Calculated properties

r²SCAN predicts that Ba1 Sr2 Zn6 in P6/mmm has an average volume per atom of 26.2 Å³ per atom. r2SCAN+D4 predicts that Mg1 S1 Se4 Zn4 in I-4m2 has an average volume per atom of 22.5 Å³ per atom. r²SCAN gives Ga6 Ru1 Sr2 in P-3m1 an average volume per atom of 20.4 Å³ per atom. WC predicts that Al2 Te3 in I41md has an average volume per atom of 34.6 Å³ per atom. GGA-PBEsol gives As2 Na4 Zn1 in R-3m an average volume per atom of 26.5 Å³ per atom. PET-MAD-S 1.6 (machine-learned potential) predicts that MoNAs in Cmc21 has an average volume per atom of 12.4 Å³ per atom. r²SCAN predicts that Co2 Ni5 Pt1 in Immm has an average volume per atom of 11.3 Å³ per atom. r2SCAN+rVV10 predicts that Hg1 Mg2 Se5 Zn2 in Cm has an average volume per atom of 25.0 Å³ per atom.